r2SCAN+rVV10 predicts that tetragonal CdPbO₂ (P4mm) has a conventional cell volume (Z = 1) of 68.43 Å³ and a volume per atom of 17.11 Å³.
DFT-PBEsol predicts that orthorhombic Ta₆W₅Ru (Immm) has a conventional cell volume of 392.4 Å³, a number of atoms in the cell of 24 and a volume per atom of 16.35 Å³.
r2SCAN+D3(BJ) gives tetragonal Cd₅OSe₄ (I4̄m2) a conventional cell volume (Z = 2) of 503.2 Å³.
DFT-PBEsol gives monoclinic In₂Al₂GaN₅ (C2) a conventional cell volume (20 atoms) of 248.3 Å³.
DFT (r2SCAN) predicts that hexagonal ZrTiSn (P6̄2m) has a conventional cell volume (9 atoms) of 187.9 Å³.
SevenNet-l3i5 (machine-learned potential) gives NiAs-type ZrTe (P63/mmc) a conventional cell volume of 96.72 Å³ and a number of formula units Z of 2.
r2SCAN+rVV10 predicts that monoclinic Rb₂TeSeS (Cc) has a conventional cell volume (20 atoms) of 662.0 Å³.
PET-OMat-S (machine-learned potential) predicts that trigonal InAlSb₂ (P3m1) has a conventional cell volume of 133.2 Å³, a number of atoms in the cell of 4 and a volume per atom of 33.29 Å³.
vdW-DF2 predicts that tetragonal Ba₂Al₂O₅ (P4/mmm) has a conventional cell volume of 128.4 Å³ and a number of atoms in the cell of 9.
DFT (r2SCAN) gives orthorhombic MgSc₂S₄ (Pbam) a conventional cell volume of 270.1 Å³ and a number of atoms in the cell of 14.
PET-OMAD-S (machine-learned potential) predicts that tetragonal TaPt (P4/nmm) has a conventional cell volume of 65.65 Å³ and a number of atoms in the cell of 4.
r2SCAN+rVV10 predicts that trigonal La₃As₂ (P3̄m1) has a conventional cell volume (Z = 1) of 167.3 Å³.